{"formula": "AgPd2Y8", "sg": "C2/m, No. 12", "xc": "DFT-r2SCAN", "formation energy [eV/atom]": -0.36}
{"formula": "Si0.79B0.13Mg0.08O0.587N0.845 glass", "xc": "r2SCAN+rVV10", "remark": "a learned potential made the glass", "mean Born charge (B) [e]": 2.02, "mean Born charge (Mg) [e]": 2.09, "mean Born charge (N) [e]": -2.20, "mean Born charge (O) [e]": -1.89, "mean Born charge (Si) [e]": 3.22}